DFT results

1. Ca2IrGa6 (C2/m): r²SCAN elastic constant (C11) 127 GPa, elastic constant (C12) 32.3 GPa, elastic constant (C13) 67.0 GPa, elastic constant (C22) 153 GPa, elastic constant (C23) 74.0 GPa, elastic constant (C33) 130 GPa
2. ScZr3O (#221): r²SCAN elastic constant (C11) 183 GPa, elastic constant (C12) 88.4 GPa, elastic constant (C44) 73.3 GPa
3. FeAs4 (C2/m): r²SCAN elastic constant (C11) 258 GPa, elastic constant (C12) 43.9 GPa, elastic constant (C13) 58.2 GPa, elastic constant (C22) 198 GPa, elastic constant (C23) 62.2 GPa, elastic constant (C33) 207 GPa
4. Mg6IrCu5 (#65): r²SCAN elastic constant (C11) 169 GPa, elastic constant (C12) 16.9 GPa, elastic constant (C13) 77.4 GPa, elastic constant (C22) 162 GPa, elastic constant (C23) 76.8 GPa, elastic constant (C33) 107 GPa